{"formula": "Ti2WIn", "sg": "#123", "xc": "HSE03+SOC", "lowest optical phonon at the zone centre (negative if imaginary) [cm⁻¹]": 121.5}
{"formula": "Zr2TiAu", "sg": "#123", "xc": "PET-OMat-S (machine-learned potential)", "lowest optical phonon at the zone centre (negative if imaginary) [cm⁻¹]": 86.42}
{"formula": "C15 LaRu2", "sg": "#227", "xc": "SevenNet-0 (machine-learned potential)", "lowest optical phonon at the zone centre (negative if imaginary) [cm⁻¹]": -68.96}
{"formula": "Ca3S2Se", "sg": "#164", "xc": "r2SCAN", "lowest optical phonon at the zone centre (negative if imaginary) [cm⁻¹]": 111.9, "mean lattice thermal conductivity at 300 K [W/(m K)]": 10.62, "lattice thermal conductivity across the c axis at 300 K [W/(m K)]": 11.20, "lattice thermal conductivity along the c axis at 300 K [W/(m K)]": 9.441, "mean lattice thermal conductivity at 300 K with a single isotope of each element [W/(m K)]": 11.25}
{"formula": "BaSrCa2Bi2O", "sg": "#107", "xc": "MACE-MPA-0 (machine-learned potential)", "lowest optical phonon at the zone centre (negative if imaginary) [cm⁻¹]": 50.71}
{"formula": "B4P2AsSb", "sg": "#38", "xc": "PBEsol", "lowest optical phonon at the zone centre (negative if imaginary) [cm⁻¹]": 113.1}
{"formula": "Mo4W5", "sg": "#164", "case": "+3% shear strain between [1-100] and [0001]", "xc": "PBEsol", "lowest optical phonon at the zone centre (negative if imaginary) [cm⁻¹]": 115.4}
{"formula": "ordered Sn2.5Ge0.5Si2C", "sg": "#8", "case": "+2% biaxial strain in the (001) plane, other dimensions held", "xc": "PET-MAD-S 1.6 (machine-learned potential)", "lowest optical phonon at the zone centre (negative if imaginary) [cm⁻¹]": 65.89}
{"formula": "LaThN2I", "sg": "P21/m", "case": "at 2 GPa", "xc": "HISS+SOC", "lowest optical phonon at the zone centre (negative if imaginary) [cm⁻¹]": 41.21}
{"formula": "PbTe", "sg": "#11", "case": "at 1.5 GPa", "xc": "PBEsol", "lowest optical phonon at the zone centre (negative if imaginary) [cm⁻¹]": 23.61}
{"formula": "ZrSSe", "sg": "P21/m", "case": "+1.5% biaxial strain in the (100) plane, other dimensions held", "xc": "PET-OMAD-S+D3(BJ) (machine-learned potential)", "lowest optical phonon at the zone centre (negative if imaginary) [cm⁻¹]": 82.57}
{"formula": "La4Y2O9", "sg": "#164", "xc": "PBEsol", "lowest optical phonon at the zone centre (negative if imaginary) [cm⁻¹]": 52.35, "mean electronic relative permittivity": 4.784, "mean lattice thermal conductivity at 300 K [W/(m K)]": 2.433, "lattice thermal conductivity across the c axis at 300 K [W/(m K)]": 2.488, "lattice thermal conductivity along the c axis at 300 K [W/(m K)]": 2.323, "mean lattice thermal conductivity at 300 K with a single isotope of each element [W/(m K)]": 2.434}